Computed values

Formula, Space group, System, Functional, Remark, Result
monoclinic Bi4Se5S, "C2/m, no. 12", electron transport, HSE06 with spin–orbit coupling, -, Seebeck coefficient at 900 K and a carrier concentration of 1e+18 cm⁻³ -106 μV K⁻¹; Seebeck coefficient at 900 K and a carrier concentration of 1e+19 cm⁻³ -112 μV K⁻¹; Seebeck coefficient at 900 K and a carrier concentration of 1e+20 cm⁻³ -132 μV K⁻¹
cubic PdAs2, "Pa-3, no. 205", holes, r2SCAN with spin–orbit coupling, "The undoped crystal's own electrons and holes change the coefficient by 10 μV/K or more up to 10²¹ per cm³ at 300 K, up to 10²¹ at 600 K and up to 10²¹ at 900 K, and the second set's often at heavier doping and lower temperature too. Those values hang on the overlap, and on giving electrons and holes the same relaxation time. r2SCAN can close a real gap. HSE06 gives these bands no gap", Seebeck coefficient at 900 K and a carrier concentration of 1e+18 cm⁻³ 25 μV K⁻¹; Seebeck coefficient at 900 K and a carrier concentration of 1e+19 cm⁻³ 25 μV K⁻¹; Seebeck coefficient at 900 K and a carrier concentration of 1e+20 cm⁻³ 30 μV K⁻¹; Seebeck coefficient at 900 K and a carrier concentration of 1e+21 cm⁻³ 60 μV K⁻¹
defect chalcopyrite ZnGa2S4, -, electron transport, r2SCAN with spin–orbit coupling, -, Seebeck coefficient at 900 K and a carrier concentration of 1e+18 cm⁻³ -472 μV K⁻¹; Seebeck coefficient at 900 K and a carrier concentration of 1e+19 cm⁻³ -280 μV K⁻¹; Seebeck coefficient at 900 K and a carrier concentration of 1e+20 cm⁻³ -130 μV K⁻¹
rhombohedral ZnIn4P4S, "R3m, no. 160", holes, HSE06 with spin–orbit coupling, -, Seebeck coefficient at 900 K and a carrier concentration of 1e+18 cm⁻³ 617 μV K⁻¹; Seebeck coefficient at 900 K and a carrier concentration of 1e+19 cm⁻³ 420 μV K⁻¹; Seebeck coefficient at 900 K and a carrier concentration of 1e+20 cm⁻³ 228 μV K⁻¹; Seebeck coefficient at 900 K and a carrier concentration of 1e+21 cm⁻³ 82 μV K⁻¹
cubic Zn8TeSe7, "F-43m, no. 216", electron transport, HSE06 with spin–orbit coupling, -, Seebeck coefficient at 900 K and a carrier concentration of 1e+18 cm⁻³ -387 μV K⁻¹; Seebeck coefficient at 900 K and a carrier concentration of 1e+19 cm⁻³ -200 μV K⁻¹; Seebeck coefficient at 900 K and a carrier concentration of 1e+20 cm⁻³ -68 μV K⁻¹
olivine LiMgPO4, -, holes, r2SCAN with spin–orbit coupling, -, Seebeck coefficient at 900 K and a carrier concentration of 1e+18 cm⁻³ 812 μV K⁻¹; Seebeck coefficient at 900 K and a carrier concentration of 1e+19 cm⁻³ 613 μV K⁻¹; Seebeck coefficient at 900 K and a carrier concentration of 1e+20 cm⁻³ 416 μV K⁻¹; Seebeck coefficient at 900 K and a carrier concentration of 1e+21 cm⁻³ 223 μV K⁻¹
triclinic BaSr3Bi4O12, "P1, no. 1", holes, r2SCAN with spin–orbit coupling, "The undoped crystal's own electrons and holes change the coefficient by 10 μV/K or more up to 10¹⁸ per cm³ at 600 K and up to 10¹⁹ at 900 K, and the second set's often at heavier doping and lower temperature too. Those values, of which some even have their sign reversed, hang on the gap, and on giving electrons and holes the same relaxation time. r2SCAN usually makes a gap too narrow. HSE06 gives these bands a gap of 0.96 eV", Seebeck coefficient at 900 K and a carrier concentration of 1e+18 cm⁻³ -103 μV K⁻¹; Seebeck coefficient at 900 K and a carrier concentration of 1e+19 cm⁻³ 223 μV K⁻¹; Seebeck coefficient at 900 K and a carrier concentration of 1e+20 cm⁻³ 342 μV K⁻¹; Seebeck coefficient at 900 K and a carrier concentration of 1e+21 cm⁻³ 152 μV K⁻¹
hexagonal RhB, -, electron transport, HSE06 with spin–orbit coupling, -, Seebeck coefficient at 900 K and a carrier concentration of 1e+18 cm⁻³ 0 μV K⁻¹; Seebeck coefficient at 900 K and a carrier concentration of 1e+19 cm⁻³ 0 μV K⁻¹; Seebeck coefficient at 900 K and a carrier concentration of 1e+20 cm⁻³ 0 μV K⁻¹; Seebeck coefficient at 900 K and a carrier concentration of 1e+21 cm⁻³ 0 μV K⁻¹
monoclinic SrSeO4, "P21/c, no. 14", electron transport, r2SCAN with spin–orbit coupling, -, Seebeck coefficient at 900 K and a carrier concentration of 1e+18 cm⁻³ -560 μV K⁻¹; Seebeck coefficient at 900 K and a carrier concentration of 1e+19 cm⁻³ -363 μV K⁻¹; Seebeck coefficient at 900 K and a carrier concentration of 1e+20 cm⁻³ -178 μV K⁻¹
orthorhombic PrCoAl4, "Pmma, no. 51", holes, HSE06, -, Seebeck coefficient at 900 K and a carrier concentration of 1e+18 cm⁻³ -9 μV K⁻¹; Seebeck coefficient at 900 K and a carrier concentration of 1e+19 cm⁻³ -8 μV K⁻¹; Seebeck coefficient at 900 K and a carrier concentration of 1e+20 cm⁻³ -5 μV K⁻¹; Seebeck coefficient at 900 K and a carrier concentration of 1e+21 cm⁻³ 30 μV K⁻¹
Ba3Ir(CN)3, P63/m, electrons, HSE06 with spin–orbit coupling, -, Seebeck coefficient at 900 K and a carrier concentration of 1e+18 cm⁻³ -574 μV K⁻¹; Seebeck coefficient at 900 K and a carrier concentration of 1e+19 cm⁻³ -394 μV K⁻¹; Seebeck coefficient at 900 K and a carrier concentration of 1e+20 cm⁻³ -205 μV K⁻¹; Seebeck coefficient at 900 K and a carrier concentration of 1e+21 cm⁻³ -63 μV K⁻¹
Ca3Al2As4, C2/c, electrons, r2SCAN with spin–orbit coupling, -, Seebeck coefficient at 900 K and a carrier concentration of 1e+18 cm⁻³ -705 μV K⁻¹; Seebeck coefficient at 900 K and a carrier concentration of 1e+19 cm⁻³ -508 μV K⁻¹; Seebeck coefficient at 900 K and a carrier concentration of 1e+20 cm⁻³ -314 μV K⁻¹; Seebeck coefficient at 900 K and a carrier concentration of 1e+21 cm⁻³ -146 μV K⁻¹
monoclinic Y2MgPtO6, "P21/c, no. 14", holes, HSE06 with spin–orbit coupling, -, Seebeck coefficient at 900 K and a carrier concentration of 1e+18 cm⁻³ 764 μV K⁻¹; Seebeck coefficient at 900 K and a carrier concentration of 1e+19 cm⁻³ 566 μV K⁻¹; Seebeck coefficient at 900 K and a carrier concentration of 1e+20 cm⁻³ 369 μV K⁻¹; Seebeck coefficient at 900 K and a carrier concentration of 1e+21 cm⁻³ 180 μV K⁻¹
monoclinic AgGa(SeO4)2, "C2/m, no. 12", electron transport, r2SCAN with spin–orbit coupling, -, Seebeck coefficient at 900 K and a carrier concentration of 1e+18 cm⁻³ -529 μV K⁻¹; Seebeck coefficient at 900 K and a carrier concentration of 1e+19 cm⁻³ -332 μV K⁻¹; Seebeck coefficient at 900 K and a carrier concentration of 1e+20 cm⁻³ -152 μV K⁻¹
rhombohedral TlLuS2, "R-3m, no. 166", electron transport, HSE06 with spin–orbit coupling, -, Seebeck coefficient at 900 K and a carrier concentration of 1e+18 cm⁻³ -697 μV K⁻¹; Seebeck coefficient at 900 K and a carrier concentration of 1e+19 cm⁻³ -499 μV K⁻¹; Seebeck coefficient at 900 K and a carrier concentration of 1e+20 cm⁻³ -303 μV K⁻¹; Seebeck coefficient at 900 K and a carrier concentration of 1e+21 cm⁻³ -126 μV K⁻¹
half-Heusler TiRhSb, -, electron transport, r2SCAN with spin–orbit coupling, "The undoped crystal's own electrons and holes change the coefficient by 10 μV/K or more up to 10¹⁹ per cm³ at 900 K, and the second set's often at heavier doping and lower temperature too. Those values hang on the gap, and on giving electrons and holes the same relaxation time", Seebeck coefficient at 900 K and a carrier concentration of 1e+18 cm⁻³ -146 μV K⁻¹; Seebeck coefficient at 900 K and a carrier concentration of 1e+19 cm⁻³ -530 μV K⁻¹; Seebeck coefficient at 900 K and a carrier concentration of 1e+20 cm⁻³ -375 μV K⁻¹; Seebeck coefficient at 900 K and a carrier concentration of 1e+21 cm⁻³ -211 μV K⁻¹